Simulation summary

formula	symmetry	theory	remark	ΔE_f [eV per atom]	measured
C8H7CoN3OS2	P-1, No. 2	r2SCAN+rVV10	-	-0.02	-
Fe4Pt3Pd2	C2/m, No. 12	DFT-PBEsol	-	-0.13	-
Mg14MnGa	Amm2, No. 38	DFT-r2SCAN	-	0.01	-
NbMoVCrC2	P4mm, No. 99	DFT-PBEsol	-	-0.30	-
Ba20Al5Ru7O44	Pm, No. 6	DFT-r2SCAN	-	-2.60	-
Sc4ZrAg3	P4/mmm	DFT-r2SCAN	-	-0.18	-
NaAgPtCl6	P312, No. 149	DFT-r2SCAN	-	-0.96	-
Ta4AuC2Sb	P-6m2	PET-MAD-S 1.6 (machine-learned potential)	-	-0.44	-
Y2Ga2AlBAs6	C2, No. 5	DFT (LDA)	-	-0.30	-
IrPt5Zn6	P2/m, No. 10	DFT-r2SCAN	-	-0.55	-
Fe12CN2	C2/c, No. 15	DFT-r2SCAN	-	0.03	-
Hf2MnCo	P4/mmm, No. 123	DFT-r2SCAN	-	-0.18	-
Ag2AuAsSe4	I-4, No. 82	r2SCAN+rVV10	-	0.00	-
rhombohedral barium titanate	-	DFT-HSE06	doubtful: it includes the strain energy of another functional's geometry	-3.28	BaTiO3 (P4mm): formation enthalpy = -3.4405 eV/atom (298 K)
MgMn4S8	R-3m, No. 166	DFT-r2SCAN	-	-0.94	-
AlB2-type holmium diboride	-	PET-OMat (a learned potential that was trained on PBE), at its own relaxed structure and not DFT's	-	-0.59	-
zinc-blende ZnSe	-	DFT-r2SCAN	-	-0.85	formation enthalpy = -163.2 kJ/mol (298 K)
Ag2CuIn	Pmmm, No. 47	DFT-r2SCAN	-	0.03	-
CsMg3CdP3	Pmm2, No. 25	DFT-HSE06	doubtful: it includes the strain energy of another functional's geometry	-0.62	-
Co4Ni3	I4/mmm, No. 139	PET-OMat-S (machine-learned potential)	-	0.00	-
Ta5WNb6	Immm	SevenNet-l3i5 (machine-learned potential)	-	-0.01	-
Ca2SBr2	P-3m1, No. 164	r2SCAN+rVV10	-	-2.36	-
MnFe5Ga4	P4/mmm	DFT-PBEsol	-	-0.11	-
KTlLa4O4Te3	Cmmm, No. 65	DFT-r2SCAN	-	-2.69	-